First-principles data

- hexagonal WAs2 (space group P6422), lattice fixed to that of TaAs2: PET-OMat-S (machine-learned potential) softest optical mode frequency at q = 0 (negative if unstable) -28.43 cm^-1
- rock-salt ScSb (space group Fm-3m): HSE06+SOC Seebeck coefficient S of the undoped material at 300 K -6 uV/K, Seebeck coefficient S of the undoped material at 600 K -11 uV/K, Seebeck coefficient S of the undoped material at 900 K -15 uV/K
- cubic Rb4BiPa3O12 (space group Im-3m): r2SCAN meta-GGA average electron effective mass 0.69 m0
- Al8AsP3Sb4 (space group C2): r2SCAN meta-GGA enthalpy of formation -0.45 eV per atom
- tetragonal BaGd2PdO5 (space group P4/mbm), 300 K: r2SCAN meta-GGA median free path of the heat carriers 8.9 nm, median speed of heat-carrying phonons 2.4 km/s, κ-weighted median phonon relaxation time 4.4 ps
- Fm-3m LiCl(100) on Amm2 BaTiO3(100): r2SCAN+rVV10 with HSE06 band edges valence-band edge of LiCl above that of BaTiO3 0.18 eV, conduction-band edge of LiCl above that of BaTiO3 4.55 eV
- Au4AgSn (space group Cmmm): HISS computed E_gap 0.00 eV
- CsBaNbS4 (space group P21/m): r2SCAN+rVV10 average electron effective mass 1.80 m0
- cubic CdTe: r2SCAN+rVV10 computed direct gap Eg^dir 1.17 eV; vs experimental value: band gap = 1.5 eV (zinc blende)
- orthorhombic Ba4ZnBi8 (space group Pmm2): r2SCAN+rVV10 resistivity × MFP, worst axis 283 ×10⁻¹⁶ Ω m²
- rhombohedral Cu2RuBr6 (space group R-3): r2SCAN+rVV10 (remark: without LO-TO splitting) highest phonon wavenumber at q = 0 (without LO–TO splitting) 231 cm^-1
- trigonal TlGeBiI6 (space group P312): DFT (PBEsol) bulk modulus B0 15 GPa
- cubic NbCoNiAl (space group F-43m), -1.5% (001) biaxial strain, out-of-plane dimension fixed: DFT (PBEsol) orbital moment m_orb of the most strongly magnetic element 0.020 μB, E(ε) − E(0) 8.704 meV/atom, average of the two in-plane principal stresses (tension taken as positive) -6.845 GPa
- rhombohedral CsTmS2 (space group R-3m), Ba dopant on a Cs site (Ba_Cs), at the defect's most favorable μ limit: r2SCAN+rVV10 with HSE06 band edges E_form (EF at midgap) -0.46 eV
- orthorhombic MgNiZn10 (space group Imm2), lattice fixed to that of NiPdZn10: r2SCAN meta-GGA average nearest-neighbor distance 2.563 Å, mean Mg-site bond distance (CN = 12) 2.728 Å
- tetragonal MgGa2SnN4 (space group I-42m): r2SCAN meta-GGA Froehlich coupling parameter of the electron polaron 0.390, polaron binding energy E_pol (electron) 33 meV, electron polaron mass 0.18 m0, Fröhlich α (holes) 1.17, hole polaron binding energy 101 meV, polaronic hole mass 1.6 m0